Simulation summary

YMnO3 [P63cm] / r2SCAN+U / cell volume V 373.5 Å³ / number of atoms in the cell 30
SrPtSn [P-62m] / r2SCAN / cell volume V 217.1 Å³ / number of atoms in the cell 9
ICl (iodine chloride) [No. 14] / r2SCAN / cell volume V (16 atoms) 596.6 Å³
CrIr [No. 187] / revTPSS / cell volume V (Z = 1) 25.60 Å³
Cl₈MnSn₂Tl [No. 2] / r2SCAN+U+rVV10 / cell volume V (Z = 1) 320.5 Å³
In₄Sb₃Se [No. 121] / HSE06 / cell volume V (Z = 2) 560.3 Å³ / volume per atom 35.02 Å³
AlAs₃Ga₂ [No. 8] / PET-OMAD-S (machine-learned potential) / cell volume V 547.1 Å³ / number of formula units Z 4
TeTi₂ [No. 139] / r2SCAN / cell volume V (6 atoms) 109.4 Å³
O₆Ra₂ReTc [No. 225] / r2SCAN / cell volume V 544.8 Å³ / number of atoms in the cell 40
LaOs₂Si₂ [No. 139] / PBE / cell volume V (10 atoms) 180.4 Å³
TlSe-type thallium indium diselenide / vdW-DF2 / cell volume V (16 atoms) 524.5 Å³
AsBaCdF [No. 129] / PET-MAD-S 1.6 (machine-learned potential) / cell volume V 187.6 Å³ / number of atoms in the cell 8
Fe₃H [No. 139] / r2SCAN / cell volume V (8 atoms) 74.72 Å³ / volume per atom 9.340 Å³
CuPt-ordered GaInP₂ [No. 160] / PET-OMat-S (machine-learned potential) / cell volume V (hexagonal axes) 283.7 Å³ / number of formula units Z 3 / volume per atom 23.64 Å³
F₁₀HgIn₂Zn [No. 2] / r2SCAN / cell volume V 202.3 Å³ / number of formula units Z 1
CsTaBr6 [C2/c] / HSEsol / cell volume V 1074 Å³ / number of atoms in the cell 32 / volume per atom 33.55 Å³
laffittite (AgAsHgS₃) / PBE / cell volume V (Z = 4) 566.0 Å³ / volume per atom 23.59 Å³
Ta₂Te [No. 129] / r2SCAN+rVV10 / cell volume V (Z = 2) 129.6 Å³
Zn₃As₂ (zinc arsenide) [No. 224] / RPBE / cell volume V (Z = 2) 213.8 Å³
Sc3CoSi2 [Pnma] / r2SCAN / cell volume V 426.0 Å³ / number of formula units Z 4
GdOSbTa [No. 129] / r2SCAN / cell volume V 160.2 Å³ / number of formula units Z 2
Nb₂RhS₆ [No. 12] / r2SCAN+D3(BJ) / cell volume V 341.9 Å³ / number of formula units Z 2
Na2LiCo3O6 [C2/m] / PBE / cell volume V 222.9 Å³ / number of atoms in the cell 24
GaAlO3 [P21/m] / LDA / cell volume V (10 atoms) 104.1 Å³
F₈LuRh [No. 66] / r2SCAN / cell volume V 590.4 Å³ / number of atoms in the cell 40
CdIn4As4Te [P-3m1] / r2SCAN+rVV10 / cell volume V (Z = 2) 590.2 Å³
In₅LiSe₈ [No. 111] / r2SCAN / cell volume V (14 atoms) 403.5 Å³
SnO2 [P6222] / MACE-MPA-0 (machine-learned potential) / cell volume V (Z = 3) 206.6 Å³ / volume per atom 22.96 Å³
NbScSi [No. 129] / PBEsol / cell volume V (6 atoms) 108.2 Å³
EuGeKS₄ [No. 4] / BEEF-vdW / cell volume V (14 atoms) 387.9 Å³ / volume per atom 27.71 Å³
Y2C2IBr [Cm] / PBE+D3(BJ) / cell volume V (12 atoms) 271.4 Å³
Gd4OsBr4 [C2/c] / r2SCAN+rVV10 / cell volume V (Z = 4) 1045 Å³